Computed values

InScAl2O6 (P21/c, no. 14)
functional: r2SCAN
volume of the conventional unit cell (Z = 2): 217.9 Å³